Computed values

formula	symmetry	case	functional	ΔM<sub>net</sub> [μB]
SnS<sub>2</sub>	Fd-3m	neutral vacancy on the Sn sublattice (V<sub>Sn</sub>), Sn-rich chemical potentials	r2SCAN meta-GGA	0.0
MoSn<sub>2</sub>O<sub>6</sub>	P4<sub>2</sub>/mnm	neutral vacancy on the Sn sublattice (V<sub>Sn</sub>), Sn-rich chemical potentials	r2SCAN+U	2
WMoSe4	P-6m2	neutral W vacancy, W-rich	r2SCAN+rVV10	0.0
GeS2	P42/nmc	neutral Ge vacancy, Ge-rich	r2SCAN+rVV10	0.0